Simulation summary

Formula  Space group  Theory  Remark  Total spin moment per formula unit [μB]
TiMn2Ga  Fm-3m  DFT-PBEsol  doubtful  2.93
Sc2MgHf  Pmm2  DFT-PBEsol  -  0.00
tetragonal Cs3In8Pb  I-4m2  DFT-r2SCAN  -  0.00
CeNiC2  Amm2  DFT-r2SCAN  -  0.00